DFT results

Calculations on L12 VNi3 with r²SCAN (remark: other calculations of this phase find no net moment) yield a total magnetic moment per formula unit of 1.10 μB.
Calculations on MnPd2In in Fm-3m with LDA yield a total magnetic moment per formula unit of 4.08 μB.